When rock-salt columbium carbide (space group No. 225) is calculated with HISS, the volume of the conventional unit cell is 87.53 Å³ and the number of formula units Z is 4.
We ran DFT-r2SCAN on RaSrN4 (radium strontium nitride) (space group No. 5) and found that its volume of the conventional unit cell is 214.2 Å³ and its number of formula units Z is 2.
We ran LC-ωPBE on MgGa2S2Se2 (space group P1) and found that its volume of the conventional unit cell is 163.0 Å³, its number of formula units Z is 1 and its volume per atom is 23.28 Å³.
We ran DFT-PBEsol on Co2NiCu2 intermetallic (space group No. 12) and found that its volume of the conventional unit cell (Z = 2) is 107.7 Å³.
When GaIn3N4 (space group P-43m) is calculated with DFT-PBE, the volume of the conventional unit cell is 121.8 Å³ and the number of formula units Z is 1.
When Na3Cu2(PO4)3 (space group C2/c) is calculated with DFT-r2SCAN, the volume of the conventional unit cell is 920.8 Å³, the number of formula units Z is 4 and the volume per atom is 11.51 Å³.
When Ag3Bi2PSe6 (space group No. 164) is calculated with DFT-r2SCAN, the volume of the conventional unit cell (12 atoms) is 278.7 Å³.
When beta-Ga2Se3 (space group Cc) is calculated with PET-MAD-S 1.6 (machine-learned potential), the volume of the conventional unit cell is 504.1 Å³ and the number of formula units Z is 4.
When RbGdHgS3 (rubidium gadolinium mercury sulfide) (space group No. 63) is calculated with r2SCAN+rVV10, the volume of the conventional unit cell is 646.6 Å³ and the number of atoms in the cell is 24.
We ran DFT-r2SCAN on K7Gd4Cu4Mo8O40 (space group No. 1) and found that its volume of the conventional unit cell is 985.3 Å³ and its number of atoms in the cell is 63.
We ran DFT-PBE on Ge2ZrHfO6 (space group No. 123) and found that its volume of the conventional unit cell is 139.2 Å³ and its number of formula units Z is 1.
When VCo4Ga3 (space group I4/mmm) is calculated with DFT-r2SCAN, the volume of the conventional unit cell (Z = 2) is 186.5 Å³ and the volume per atom is 11.65 Å³.
We ran DFT-HSE06 on Ce5P4S (space group No. 71) (remark: doubtful) and found that its volume of the conventional unit cell (20 atoms) is 522.9 Å³ and its volume per atom is 26.14 Å³.
When Cs2TlIrCl6 (cesium thallium iridium chloride) (space group No. 225) is calculated with DFT-PBEsol, the volume of the conventional unit cell is 1180 Å³ and the number of atoms in the cell is 40.
We ran PET-MAD-S 1.6 (machine-learned potential) on Cs2CdHgF6 (cesium cadmium mercury fluoride) (space group No. 225) and found that its volume of the conventional unit cell is 743.3 Å³ and its number of formula units Z is 4.
We ran DFT-PBEsol on ottemannite ditin trisulfide and found that its volume of the conventional unit cell is 457.5 Å³, its number of formula units Z is 4 and its volume per atom is 22.88 Å³.
We ran DFT-PBEsol on AgCu3Ga2 intermetallic (space group No. 156) and found that its volume of the conventional unit cell is 82.24 Å³ and its number of formula units Z is 1.
We ran HSE06+D3 on Pb2Bi2Se5 (lead bismuth selenide) (space group No. 164) and found that its volume of the conventional unit cell (9 atoms) is 247.6 Å³.
We ran r2SCAN+rVV10 on Pt3P4 (platinum phosphide) (space group No. 7) and found that its volume of the conventional unit cell (Z = 10) is 1093 Å³.
When CsRuBr6 (cesium ruthenium bromide) (space group No. 216) is calculated with DFT-r2SCAN, the volume of the conventional unit cell is 1212 Å³ and the number of formula units Z is 4.
We ran r2SCAN+rVV10 on Zn4TeCl6 (space group No. 146) and found that its volume of the conventional unit cell (hexagonal axes) is 875.2 Å³, its number of formula units Z is 3 and its volume per atom is 26.52 Å³.
When Mg4CuAg2 (space group R-3m) is calculated with DFT-PBEsol, the volume of the conventional unit cell (hexagonal axes, 21 atoms) is 392.8 Å³.
We ran DFT-r2SCAN on AgGa11O12F12 (space group C2) and found that its volume of the conventional unit cell is 782.6 Å³ and its number of formula units Z is 2.
When RaIrPdSe6 (radium iridium palladium selenide) (space group No. 187) is calculated with DFT-PBEsol, the volume of the conventional unit cell is 238.5 Å³ and the number of formula units Z is 1.